Computed values

## TaTc3V4 (Im-3m, #229), spin-orbit: if heavy
the Boltzmann equation for a metal (on r2SCAN's electron-phonon coupling, with PBEsol's spin-orbit correction) results
phonon-limited resistivity at 300 K in r2SCAN, with any correction for spin-orbit coupling: 7.65 μΩ cm
phonon-limited resistivity at 300 K along the best direction in r2SCAN, with any correction for spin-orbit coupling: 7.65 μΩ cm
ratio of the highest to the lowest resistivity by direction in r2SCAN, with any correction for spin-orbit coupling: 1.00
mean free path of electrons at 300 K in r2SCAN, with any correction for spin-orbit coupling: 15.1 nm
Drude lifetime of the electrons at 300 K: 19.5 fs
resistivity at 300 K of a square wire 8 nm wide in r2SCAN, with any correction for spin-orbit coupling: 22.4 μΩ cm